At the r²SCAN+rVV10 shifted to the HSE06 gap level, Br6KLaPu (P-31c) shows a static index of refraction (electronic only) of 1.94, an optical dielectric constant of 3.77, a refractive index at 589 nm of 1.85, a Δn(λ → ∞) of 0.228, a birefringence at 589 nm of 0.137 and a threshold energy for direct absorption of 1 per micrometer of 1.54 eV.
At the r²SCAN+rVV10 shifted to the HSE06 gap level, sodium hexachloroplumbate (R-3) shows a static index of refraction (electronic only) of 1.86, an optical dielectric constant of 3.44, a refractive index at 589 nm of 1.95, a Δn(λ → ∞) of 0.001, a birefringence at 589 nm of 0.022 and a ν_d of 9.3.
According to r²SCAN+rVV10 shifted to the HSE06 gap, digallium pentatelluride (Cc) has a static index of refraction (electronic only) of 3.69, an optical dielectric constant of 13.6, a refractive index at 589 nm of 4.57, a Δn(λ → ∞) of 0.861, a birefringence at 589 nm of 1.424 and a threshold energy for direct absorption of 1 per micrometer of 1.35 eV.
According to r²SCAN+rVV10 shifted to the HSE06 gap, C4H14Cl2N2OV (C2/c) has a static index of refraction (electronic only) of 1.63, an optical dielectric constant of 2.65, a refractive index at 589 nm of 1.64, a Δn(λ → ∞) of 0.069, a birefringence at 589 nm of 0.072 and a ν_d of 52.
At the r²SCAN shifted to the HSE06 gap level, FeGeOSe (Pca21) shows a static index of refraction (electronic only) of 2.55, an optical dielectric constant of 6.53, a refractive index at 589 nm of 2.82, a Δn(λ → ∞) of 0.280, a birefringence at 589 nm of 0.442 and a threshold energy for direct absorption of 1 per micrometer of 2.38 eV.
At the r²SCAN+rVV10 shifted to the HSE06 gap level, Br3CsInRb (Cmmm) shows a static index of refraction (electronic only) of 2.02, an optical dielectric constant of 4.09, a refractive index at 589 nm of 1.99, a Δn(λ → ∞) of 0.184, a birefringence at 589 nm of 0.254 and a threshold energy for direct absorption of 1 per micrometer of 1.42 eV.
According to r²SCAN+rVV10 shifted to the HSE06 gap, C16H20O (P21) has a static index of refraction (electronic only) of 1.71, an optical dielectric constant of 2.91, a refractive index at 589 nm of 1.74, a Δn(λ → ∞) of 0.055, a birefringence at 589 nm of 0.063 and a ν_d of 31.
At the r²SCAN shifted to the HSE06 gap level, Na2MgCdCl6 (R3) shows a static index of refraction (electronic only) of 1.70, an optical dielectric constant of 2.90, a refractive index at 589 nm of 1.73, a Δn(λ → ∞) of 0.003, a birefringence at 589 nm of 0.003 and a ν_d of 40.
According to r²SCAN+rVV10 shifted to the HSE06 gap, C14H14ClN3O2 (P21) has a static index of refraction (electronic only) of 1.80, an optical dielectric constant of 3.24, a refractive index at 589 nm of 1.87, a Δn(λ → ∞) of 0.369, a birefringence at 589 nm of 0.441 and a ν_d of 15.
At the r²SCAN+rVV10 shifted to the HSE06 gap level, strontium indium sulfide (Fddd) shows a static index of refraction (electronic only) of 2.29, an optical dielectric constant of 5.24, a refractive index at 589 nm of 2.40, a Δn(λ → ∞) of 0.167, a birefringence at 589 nm of 0.198 and a ν_d of 15.
At the r²SCAN shifted to the HSE06 gap level, Al2Fe3Si3 (P-1) shows a static index of refraction (electronic only) of 4.30, an optical dielectric constant of 18.5, a refractive index at 589 nm of 4.92, a Δn(λ → ∞) of 0.239, a birefringence at 589 nm of 1.468 and a threshold energy for direct absorption of 1 per micrometer of 1.21 eV.
At the r²SCAN+rVV10 shifted to the HSE06 gap level, Ba3CaTe4 (P2/c) shows a static index of refraction (electronic only) of 2.36, an optical dielectric constant of 5.58, a refractive index at 589 nm of 2.57, a Δn(λ → ∞) of 0.004, a birefringence at 589 nm of 0.009 and a threshold energy for direct absorption of 1 per micrometer of 2.69 eV.